Calculated properties

compound; space group; functional; result
SrTeF6; C2/m; r²SCAN+D3(BJ)+SOC; formation energy from the elements -2.88 eV/atom
Zr6Os7Ga16; Fm-3m; r2SCAN; calculated band gap 0.00 eV